According to r2SCAN+rVV10, monoclinic osmium tetroxide (C2/c, no. 15) has a unit cell volume (20 atoms) of 296.0 Å³.

According to DFT-r2SCAN, orthorhombic Ba₂ReH₇ (Fmm2, no. 42) has a unit-cell volume of 577.6 Å³ and a number of formula units Z of 4.

According to DFT-PBEsol, tetragonal ordered Sn₀.₂₅Si₀.₂₅Ge₀.₅ (P4̄m2, no. 115) has a unit-cell volume of 98.85 Å³ and a number of atoms in the cell of 4.

At the DFT-PBE level, Nd2CuO4-type La₂PdO₄ shows a unit cell volume (14 atoms) of 213.2 Å³ and a volume per atom of 15.23 Å³.

At the DFT-r2SCAN level, monoclinic BaO₆Br₂ (C2/c, no. 15) shows a unit cell volume (Z = 4) of 654.0 Å³.

According to DFT-r2SCAN, Nb3InSn (P21/m) has a cell volume of 193.6 Å³ and a number of formula units Z of 2.

According to DFT-HSE06, pyrite-type zinc disulfide has a cell volume (12 atoms) of 211.9 Å³.

At the DFT-r2SCAN level, monoclinic SrNi₂ (C2/m, no. 12) shows a unit cell volume (12 atoms) of 231.5 Å³.

According to DFT (LDA), 1T-PtSe2 (P-3m1) has a conventional cell volume of 57.55 Å³ and a number of atoms in the cell of 3.

At the DFT-PBEsol level, orthorhombic Ni₂MoGe₃ (Pmc2₁, no. 26) shows a unit cell volume (12 atoms) of 165.8 Å³.

According to DFT-r2SCAN, SrSn3 (R3m) has a conventional cell volume (hexagonal axes) of 353.0 Å³ and a number of formula units Z of 3.

According to HISS, Y2Ir2Ga (Immm) has a volume of the conventional unit cell of 199.6 Å³ and a number of atoms in the cell of 10.

At the r2SCAN+rVV10 level, triclinic BaSn₂F₆·H₂O (P1̄, no. 2) shows a unit cell volume (Z = 2) of 361.4 Å³.

According to RPBE, hexagonal CsZnBr₃ (P6₃/mmc, no. 194) has a volume of the conventional unit cell (10 atoms) of 352.0 Å³.

At the DFT-r2SCAN level, monoclinic Ag₂GeTe₃ (Cc, no. 9) shows a cell volume V of 751.0 Å³ and a number of atoms in the cell of 24.

According to DFT (LDA), cubic Sr₂CdH₆ (Fm3̄m, no. 225) has a cell volume V (Z = 4) of 428.8 Å³ and a volume per atom of 11.91 Å³.

At the MACE-MPA-0 (machine-learned potential) level, tetragonal BaSrZrTiO₆ (I4̄, no. 82) shows a cell volume of 276.1 Å³ and a number of atoms in the cell of 20.

At the optB88-vdW level, rhombohedral Ti₂Se₃ (R3̄m, no. 166) shows a unit cell volume (hexagonal axes, 15 atoms) of 315.4 Å³ and a volume per atom of 21.03 Å³.

According to SevenNet-l3i5 (machine-learned potential), tetragonal WMoN (I4₁md, no. 109) has a unit cell volume (Z = 4) of 146.4 Å³.

At the DFT-PBE level, rock-salt EuS (Fm-3m) shows a conventional cell volume of 200.2 Å³, a number of formula units Z of 4 and a volume per atom of 25.03 Å³.

According to HISS, tetragonal Zn₂SiGeSb₄ (I4̄, no. 82) has a cell volume of 441.7 Å³ and a number of formula units Z of 2.

According to MACE-MPA-0 (machine-learned potential), orthorhombic Sn₂ZnO₃ (Immm, no. 71) has a conventional cell volume (Z = 2) of 198.2 Å³.

According to r2SCAN+D4, orthorhombic C₂N₂S (Cmce, no. 64) has a cell volume V of 784.2 Å³ and a number of atoms in the cell of 40.

According to DFT-r2SCAN, monoclinic Na₃LiO₄ (Cm, no. 8) has a unit cell volume of 202.2 Å³ and a number of formula units Z of 2.